Simulation summary

## LaLiFr2Br6 (Fm-3m, cubic)
HSE06 results
calculated energy gap: 5.34 eV

## Ga2Ti5N3 (R-3m)
r2SCAN results
density: 5.72 g/cm³
E_compound − E_competing phases: 13 meV/atom
cohesive energy (E_coh): 5.79 eV atom⁻¹
density of states at the Fermi energy: 0.56 per eV per atom

## orthorhombic Ni2Ge(001)/trigonal GeO2(10-10) junction
r²SCAN+rVV10 results
shortest interatomic distance across the interface: 1.89 Å
interface dipole potential step ΔV: -2.91 eV

## TiN(001) deposited on LaPO4(010)
r²SCAN+rVV10 results
equilibrium interface separation deq: 2.05 Å

## Fe4Mn6Ge5Si (Cm, monoclinic)
r2SCAN results
maximum on-site magnetic moment: 3.51 μ_B
magnetic polarization J: 0.00 T
abs((N_↑ − N_↓)/(N_↑ + N_↓)) at EF: 0.00 %
FM stabilisation energy against the most favourable competing order: -28 meV per magnetic atom

## Hf2Te (C2/m, monoclinic), (001)-oriented surface
r2SCAN results
work function: 3.36 eV

## Zn6IrRu (Pmm2, orthorhombic)
r2SCAN results
Bader partial charge averaged over Ru sites: -0.64 e
Bader partial charge averaged over Ir sites: -1.07 e
Bader partial charge averaged over Zn sites: 0.29 e

## Ca2YNi6Zn9 (P6/mmm)
r2SCAN results
bare Drude plasma energy: 4.36 eV
minimum unscreened plasma energy over polarizations: 3.37 eV
energy of the lowest-lying plasmon: 12.56 eV
plasmonic quality factor −ε1/ε2 at 633 nm: 0.35
fraction of incident sunlight absorbed by an opaque specimen: 35 %
VLT (10 nm film): 30 %